Computed values

Formula; Symmetry; System; Functional; Remark; Result
Au8ZnGe2; C2/m; -; r2SCAN; -; "optical dielectric constant (real part, 633 nm) -18; imaginary part of the dielectric function at 633 nm 18"
Y3Mg3PdCuAu; P-6; -; r2SCAN; metallic, and in good metals electrons carry most of the heat; "K/μ 3.18; longitudinal speed of sound 4.13 km s⁻¹; transverse wave speed c_T 1.95 km s⁻¹; average elastic wave velocity v_m 2.19 km s⁻¹; θ_D 233 K; lower limit of lattice thermal conductivity 0.57 W m-1 K-1"
ferroelectric orthorhombic hafnium oxide; -; pair made of aluminum on the hafnium site and a vacancy on the oxygen sublattice; PBE0; -; "charge-state transition level (+2/+1) referenced to the VBM 1.04 eV; charge-state transition level (+1/0) referenced to the VBM 4.50 eV; charge-state transition level (0/−1) referenced to the VBM 4.81 eV"
Ag2TeSe3; Immm; -; r2SCAN; -; barycentre of the filled part of the Se 4p band referenced to the Fermi energy -3.19 eV
YF3; P-3c1; electrons; HSE06 + spin-orbit coupling; The electrons are so heavy that they may hop rather than move in bands, which the calculation assumes; "maximum S²σ/τ at 300 K 15 ×10¹⁰ W/(m K² s); maximum S²σ/τ at 600 K 16 ×10¹⁰ W/(m K² s); maximum S²σ/τ at 900 K 16 ×10¹⁰ W/(m K² s)"
Ca8 N4 S1; F-43m, #216; at a temperature of 300 K; r2SCAN; -; "lattice component of thermal conductivity (κ_l) 3.6 W m-1 K-1; isotope-pure lattice thermal conductivity (LTC) 3.6 W m-1 K-1; lattice thermal conductivity at a grain size of 100 nm 2.5 W m-1 K-1; lattice thermal diffusivity α_L 2.2 mm²/s; C_V 1.62 MJ/(m³ K); anharmonic phonon linewidth as a percentage of phonon frequency (weighted by heat capacity) 3.3"
Ag5 Al7; Pm, #6; gold on the silver site (site 1 of 4), 1-in-10 replacement; r2SCAN; doubtful; average DOS within approximately ±0.4 eV of the Fermi level 0.254 states/eV per atom
Cu2 Ga6 Ti3 Zn1; C2/m, #12; -; r2SCAN; -; "average DOS within approximately ±0.4 eV of the Fermi level 0.342 states/eV per atom; highest phonon frequency at q = 0 for the cell used in the calculation 300.7 1/cm; mixing energy relative to TiZnGa2 and TiCuGa2 in the P4/mmm structure -8.858 meV/atom"